Computed values

W₂Zn₂SrBa₃O₁₂ (R3m) by r2SCAN -> vibrational entropy (50 K) 44 J/(mol K), vibrational entropy (100 K) 152 J/(mol K), vibrational entropy (200 K) 344 J/(mol K), vibrational entropy (298 K) 496 J/(mol K), vibrational entropy (600 K) 806 J/(mol K), vibrational entropy (1000 K) 1050 J/(mol K)
GaNi₃Fe₂ (P-3m1) by r2SCAN -> energy above hull 69 meV/atom, cohesive energy 4.50 eV/atom, states at Fermi level 0.82 per eV per atom, unenhanced Sommerfeld coefficient 11.58 mJ/(mol K²), density 8.52 g/cm³
ZnRuLa₂ (Amm2) by r2SCAN -> energy above hull 122 meV/atom, cohesive energy 4.17 eV/atom, states at Fermi level 0.77 per eV per atom, unenhanced Sommerfeld coefficient 7.28 mJ/(mol K²), density 7.14 g/cm³
Ga₈Mn₄Sc (I4/mmm) by r2SCAN -> energy above hull 58 meV/atom, cohesive energy 3.30 eV/atom, states at Fermi level 0.46 per eV per atom, unenhanced Sommerfeld coefficient 14.0 mJ/(mol K²), density 6.95 g/cm³
Au₂AcNaP₂ (P-3m1) by r2SCAN -> energy above hull 0.0 meV/atom, cohesive energy 3.89 eV/atom, states at Fermi level 0.07 per eV per atom, unenhanced Sommerfeld coefficient 1.02 mJ/(mol K²), density 8.80 g/cm³, formation energy with spin-orbit coupling -0.859 eV/atom
Fe₂CaSi₂ (I4/mmm), -3% [001] uniaxial strain by PBEsol+DMFT -> electronic heat capacity coefficient γ 12.350 mJ/(mol K²)
SrLaIn4 (Imm2) by r2SCAN -> energy above hull 39 meV/atom, cohesive energy 3.16 eV/atom, states at Fermi level 0.55 per eV per atom, unenhanced Sommerfeld coefficient 7.80 mJ/(mol K²), density 6.52 g/cm³
InTi (P2₁/m) by PBEsol+DMFT -> electronic heat capacity coefficient γ 8.122 mJ/(mol K²)
Mg₃Sc₄ (I4/mmm) by r2SCAN -> energy above hull 0.0 meV/atom, cohesive energy 3.07 eV/atom, states at Fermi level 0.53 per eV per atom, unenhanced Sommerfeld coefficient 8.82 mJ/(mol K²), density 2.51 g/cm³
AuPtSr₅ (P2₁/m) by r2SCAN -> energy above hull 48 meV/atom, cohesive energy 3.11 eV/atom, states at Fermi level 0.72 per eV per atom, unenhanced Sommerfeld coefficient 11.90 mJ/(mol K²), density 5.04 g/cm³, formation energy with spin-orbit coupling -0.515 eV/atom
Zn₂AgCa₃ (P4/mmm) by r2SCAN -> energy above hull 33 meV/atom, cohesive energy 2.25 eV/atom, states at Fermi level 0.67 per eV per atom, unenhanced Sommerfeld coefficient 9.54 mJ/(mol K²), density 4.04 g/cm³
Ru₂W₂NbTa₃ (Pmm2) by PBEsol+DMFT -> electronic heat capacity coefficient γ 7.368 mJ/(mol K²)
Ni₃ErSi₂ (P6/mmm) by PBEsol+DMFT -> electronic heat capacity coefficient γ 10.974 mJ/(mol K²)
Pt2NiZn (I4/mmm), (100) surface, 3.9 Å film by PBEsol+DMFT -> electronic heat capacity coefficient γ 15.800 mJ/(mol K²)
EuCl₃·6H₂O (P2/c) by r2SCAN+rVV10 -> isochoric heat capacity (50 K) 73 J/(mol K), isochoric heat capacity (100 K) 154 J/(mol K), isochoric heat capacity (200 K) 257 J/(mol K), isochoric heat capacity (298 K) 315 J/(mol K), isochoric heat capacity (600 K) 389 J/(mol K), isochoric heat capacity (1000 K) 438 J/(mol K); vs lab value: heat capacity = 87.7 cal/(mol K) for EuCl3(H2O)6 (298 K)
AlInAg₂Te₄ (I-4) by r2SCAN+rVV10 -> isochoric heat capacity (50 K) 97.6 J/(mol K), isochoric heat capacity (100 K) 151.2 J/(mol K), isochoric heat capacity (200 K) 183.2 J/(mol K), isochoric heat capacity (298 K) 191.2 J/(mol K), isochoric heat capacity (600 K) 197.6 J/(mol K), isochoric heat capacity (1000 K) 198.4 J/(mol K)
AlInBSb₃ (Pmn2₁) by PBEsol -> lowest optical phonon at the zone centre (negative if imaginary) 33.61 cm⁻¹, mean linear thermal expansion coefficient at 300 K 4.104 10⁻⁶/K, mean Grüneisen parameter at 300 K 0.507, heat capacity at constant pressure at 300 K 134.52 J/(mol K), entropy at 298.15 K 204.60 J/(mol K)
Mn3N (P-6m2) by PBEsol+DMFT -> electronic heat capacity coefficient γ 9.244 mJ/(mol K²)
GaRu₆Hf₅ (Immm) by r2SCAN -> energy above hull 0.0 meV/atom, cohesive energy 6.84 eV/atom, states at Fermi level 0.20 per eV per atom, unenhanced Sommerfeld coefficient 5.8 mJ/(mol K²), density 13.32 g/cm³, formation energy with spin-orbit coupling -0.817 eV/atom
Nb4CN (C2/m) by PBEsol+DMFT -> electronic heat capacity coefficient γ 7.146 mJ/(mol K²)
InCoTiHf (P4mm), -1% [110] uniaxial strain by PBEsol+DMFT -> electronic heat capacity coefficient γ 16.924 mJ/(mol K²)
RhNiCo (I4mm) by r2SCAN -> energy above hull 45 meV/atom, cohesive energy 4.91 eV/atom, states at Fermi level 0.69 per eV per atom, unenhanced Sommerfeld coefficient 4.89 mJ/(mol K²), density 10.22 g/cm³
Cr2Ru5Ir (Amm2) by r2SCAN -> energy above hull 30 meV/atom, cohesive energy 5.73 eV/atom, states at Fermi level 0.57 per eV per atom, unenhanced Sommerfeld coefficient 10.72 mJ/(mol K²), density 12.35 g/cm³, formation energy with spin-orbit coupling -0.033 eV/atom
Al₂PtNiCo₃Ti₃ (Cm) by PBEsol+DMFT -> electronic heat capacity coefficient γ 37.25 mJ/(mol K²)